Simulation summary

formula, symmetry, case, functional, remark, result
Ag5 Ba2 La1 S6, "C2/m, No. 12", holes, r2SCAN+SOC, -, thermopower at room temperature for a doping level of 1e+18 cm⁻³ 529 uV/K; thermopower at room temperature for a doping level of 1e+19 cm⁻³ 333 uV/K; thermopower at room temperature for a doping level of 1e+20 cm⁻³ 156 uV/K; thermopower at room temperature for a doping level of 1e+21 cm⁻³ 47 uV/K
Hg4 Se1 Te3, "Pmn2_1, No. 31", mobile electrons, r2SCAN+SOC, "The undoped crystal's own electrons and holes change the coefficient by 10 μV/K or more up to 10¹⁸ per cm³ at 300 K, up to 10¹⁹ at 600 K and up to 10¹⁹ at 900 K, and the second set's often at heavier doping and lower temperature too. Those values hang on the gap, and on giving electrons and holes the same relaxation time. r2SCAN usually makes a gap too narrow. HSE06 gives these bands no gap", thermopower at room temperature for a doping level of 1e+18 cm⁻³ -93 uV/K; thermopower at room temperature for a doping level of 1e+19 cm⁻³ -72 uV/K; thermopower at room temperature for a doping level of 1e+20 cm⁻³ -21 uV/K
Ca2 O4 Ti1, "I4/mmm, No. 139", holes, HSE06+SOC, -, thermopower at room temperature for a doping level of 1e+18 cm⁻³ 621 uV/K; thermopower at room temperature for a doping level of 1e+19 cm⁻³ 424 uV/K; thermopower at room temperature for a doping level of 1e+20 cm⁻³ 233 uV/K; thermopower at room temperature for a doping level of 1e+21 cm⁻³ 84 uV/K
C6H8AgIN2, "P-1, No. 2", mobile electrons, r2SCAN+SOC, -, thermopower at room temperature for a doping level of 1e+18 cm⁻³ -630 uV/K; thermopower at room temperature for a doping level of 1e+19 cm⁻³ -432 uV/K; thermopower at room temperature for a doping level of 1e+20 cm⁻³ -235 uV/K; thermopower at room temperature for a doping level of 1e+21 cm⁻³ -62 uV/K
H4 Li1 N2 Rb1, "Pnma, No. 62", mobile electrons, r2SCAN+SOC, -, thermopower at room temperature for a doping level of 1e+18 cm⁻³ -400 uV/K; thermopower at room temperature for a doping level of 1e+19 cm⁻³ -209 uV/K; thermopower at room temperature for a doping level of 1e+20 cm⁻³ -68 uV/K
Li3BN2, P21/c, holes, HSE06+SOC, -, thermopower at room temperature for a doping level of 1e+18 cm⁻³ 642 uV/K; thermopower at room temperature for a doping level of 1e+19 cm⁻³ 444 uV/K; thermopower at room temperature for a doping level of 1e+20 cm⁻³ 249 uV/K; thermopower at room temperature for a doping level of 1e+21 cm⁻³ 80 uV/K
Cu1 Rh1 S4 Sn1, "Imma, No. 74", mobile electrons, HSE06+SOC, -, thermopower at room temperature for a doping level of 1e+18 cm⁻³ -384 uV/K; thermopower at room temperature for a doping level of 1e+19 cm⁻³ -199 uV/K; thermopower at room temperature for a doping level of 1e+20 cm⁻³ -108 uV/K; thermopower at room temperature for a doping level of 1e+21 cm⁻³ -54 uV/K
C3H9Li2NO7S, "P-1, No. 2", holes, r2SCAN+SOC, "The holes are so heavy that they may hop rather than move in bands, which the calculation assumes", thermopower at room temperature for a doping level of 1e+18 cm⁻³ 772 uV/K; thermopower at room temperature for a doping level of 1e+19 cm⁻³ 574 uV/K; thermopower at room temperature for a doping level of 1e+20 cm⁻³ 376 uV/K; thermopower at room temperature for a doping level of 1e+21 cm⁻³ 177 uV/K
Bi1 O6 Pd1 Sb1, "P-31c, No. 163", holes, HSE06+SOC, -, thermopower at room temperature for a doping level of 1e+18 cm⁻³ 385 uV/K; thermopower at room temperature for a doping level of 1e+19 cm⁻³ 201 uV/K; thermopower at room temperature for a doping level of 1e+20 cm⁻³ 106 uV/K; thermopower at room temperature for a doping level of 1e+21 cm⁻³ 81 uV/K
antiperovskite Sc3PbB, -, mobile electrons, r2SCAN+SOC, "The undoped crystal's own electrons and holes change the coefficient by 10 μV/K or more up to 10²¹ per cm³ at 300 K, up to 10²¹ at 600 K and up to 10²¹ at 900 K, and the second set's often at heavier doping and lower temperature too. Those values, of which some even have their sign reversed, hang on the overlap, and on giving electrons and holes the same relaxation time. r2SCAN can close a real gap. HSE06 gives these bands no gap", thermopower at room temperature for a doping level of 1e+18 cm⁻³ 40 uV/K; thermopower at room temperature for a doping level of 1e+19 cm⁻³ 40 uV/K; thermopower at room temperature for a doping level of 1e+20 cm⁻³ 36 uV/K; thermopower at room temperature for a doping level of 1e+21 cm⁻³ -30 uV/K
ZrTi2Ni2Pd2As4, Pm, electrons, r2SCAN+SOC, "The undoped crystal's own electrons and holes change the coefficient by 10 μV/K or more up to 10²¹ per cm³ at 300 K, up to 10²¹ at 600 K and up to 10²¹ at 900 K, and the second set's often at heavier doping and lower temperature too. Those values, of which some even have their sign reversed, hang on the overlap, and on giving electrons and holes the same relaxation time. r2SCAN can close a real gap. HSE06 gives these bands no gap", thermopower at room temperature for a doping level of 1e+18 cm⁻³ -8 uV/K; thermopower at room temperature for a doping level of 1e+19 cm⁻³ -9 uV/K; thermopower at room temperature for a doping level of 1e+20 cm⁻³ -21 uV/K; thermopower at room temperature for a doping level of 1e+21 cm⁻³ -63 uV/K
Ga1 Nb1 O6 Sr2, "I4/m, No. 87", holes, r2SCAN+SOC, -, thermopower at room temperature for a doping level of 1e+18 cm⁻³ 725 uV/K; thermopower at room temperature for a doping level of 1e+19 cm⁻³ 527 uV/K; thermopower at room temperature for a doping level of 1e+20 cm⁻³ 330 uV/K; thermopower at room temperature for a doping level of 1e+21 cm⁻³ 143 uV/K
S1 Se2 Zn3, "Cc, No. 9", mobile electrons, HSE06+SOC, -, thermopower at room temperature for a doping level of 1e+18 cm⁻³ -258 uV/K; thermopower at room temperature for a doping level of 1e+19 cm⁻³ -96 uV/K; thermopower at room temperature for a doping level of 1e+20 cm⁻³ -25 uV/K
Mg1 O3 Zn2, "Immm, No. 71", holes, r2SCAN+SOC, -, thermopower at room temperature for a doping level of 1e+18 cm⁻³ 680 uV/K; thermopower at room temperature for a doping level of 1e+19 cm⁻³ 482 uV/K; thermopower at room temperature for a doping level of 1e+20 cm⁻³ 291 uV/K; thermopower at room temperature for a doping level of 1e+21 cm⁻³ 143 uV/K
α-KNO3, Pnma, electrons, HSE06+SOC, -, thermopower at room temperature for a doping level of 1e+18 cm⁻³ -577 uV/K; thermopower at room temperature for a doping level of 1e+19 cm⁻³ -380 uV/K; thermopower at room temperature for a doping level of 1e+20 cm⁻³ -192 uV/K; thermopower at room temperature for a doping level of 1e+21 cm⁻³ -58 uV/K
Sr2InTaO6, Fm-3m, holes, r2SCAN+SOC, -, thermopower at room temperature for a doping level of 1e+18 cm⁻³ 732 uV/K; thermopower at room temperature for a doping level of 1e+19 cm⁻³ 534 uV/K; thermopower at room temperature for a doping level of 1e+20 cm⁻³ 338 uV/K; thermopower at room temperature for a doping level of 1e+21 cm⁻³ 162 uV/K